crystal  space group  system  functional  cleavage energy [J/m2]
orthorhombic GeS  Pnma  sheet, 3 layers  rVV10  0.53
Sn1 Te8 Ti2 Zr1  P2/m, #10  nanosheet, 1 layer  PBE+D3(BJ)  0.52
Br3 Ti1  R-3, #148  nanosheet, 2 layers  PBE+D3(BJ)  0.27
Mo2 O8 Zr1  P-3m1, #164  nanosheet, 1 layer  PET-MAD-S 1.6+D3(BJ) (machine-learned potential)  0.50
Cd1 Cl4 Mg1  C2/m, #12  nanosheet, 3 layers  MACE-MPA-0+D3(BJ) (machine-learned potential)  0.22
alpha-MgCl2  -  nanosheet, 4 layers  LDA  0.20
HfSnS2Se2  Pm  sheet, 2 layers  PET-OMAD-S+D3(BJ) (machine-learned potential)  0.60
S8 Sn3 Zr1  P2/m, #10  nanosheet, 2 layers  LDA  0.29
BiNbC2  R3m  sheet, 2 layers  PBE+D3(BJ)  0.58
Hf3 Se8 Zr1  C2/m, #12  nanosheet, 2 layers  r2SCAN+D3(BJ)  0.36
Cl1 P1 Pb1 Ta1  P3m1, #156  nanosheet, 1 layer  PBE+D3(BJ)  0.36
Ga2 S1 Se1  P3m1, #156  nanosheet, 3 layers  PBE+D3(BJ)  0.31